First-principles data

## AgRhO2 [R-3m]
SCAN results
unit cell volume (hexagonal axes, Z = 3): 142.0 Å³